Computed values

formula; symmetry; theory; result
YbPdBi; F-43m; r2SCAN+rVV10; "volume of the unit cell 295.6 Å³; number of atoms in the cell 12"
cesium indium oxide Cs₃InO₃; P2₁/c; DFT-r2SCAN; volume of the unit cell (Z = 4) 707.3 Å³
V3Pd5Cu; Imm2; DFT-r2SCAN; "volume of the unit cell 254.0 Å³; number of formula units Z 2; volume per atom 14.11 Å³"
lithium protactinium uranium oxide LiPaUO₆; P321; DFT-r2SCAN; "volume of the unit cell 356.7 Å³; number of atoms in the cell 27"
yttrium indium zirconium telluride Y₃In₃ZrTe₈; R3̄m; DFT-PBEsol; "volume of the unit cell (hexagonal axes) 1474 Å³; number of formula units Z 3"
AlGa₄P₂Sb₃; R3m; SevenNet-0 (machine-learned potential); "volume of the unit cell (hexagonal axes) 773.2 Å³; number of formula units Z 3"
Br₄I₂K₂LiSc; I4/m; DFT-r2SCAN; "volume of the unit cell 643.3 Å³; number of formula units Z 2"
Na-Pb compound Na₃Pb₂; C2/m; PET-OMat-S (machine-learned potential); "volume of the unit cell 315.8 Å³; number of atoms in the cell 10"
gallium aluminum arsenide GaAlAs₂; P3m1; DFT (LDA); "volume of the unit cell 89.06 Å³; number of formula units Z 1; volume per atom 22.27 Å³"
ZrTiO4; R-3m; DFT (LDA); "volume of the unit cell (hexagonal axes) 175.8 Å³; number of atoms in the cell 18"
niobium molybdenum nitride NbMoN₂; P6₃/mmc; TM; "volume of the unit cell 83.23 Å³; number of formula units Z 2"
sodium indium selenide NaIn₃Se₃; Pnnm; r2SCAN+rVV10; "volume of the unit cell 747.0 Å³; number of atoms in the cell 28; volume per atom 26.68 Å³"
Ag-Al-Sn compound Ag₂AlSn; P4/mmm; DFT-r2SCAN; volume of the unit cell (4 atoms) 76.13 Å³
La6Ga24Sb29; P-3m1; DFT-r2SCAN; volume of the unit cell (Z = 1) 1769 Å³
Mo-Pd compound MoPd₃; Pmmn; DFT-r2SCAN; "volume of the unit cell 118.6 Å³; number of atoms in the cell 8"
A15 Mo₃Si; -; DFT-PBEsol; "volume of the unit cell 114.6 Å³; number of atoms in the cell 8"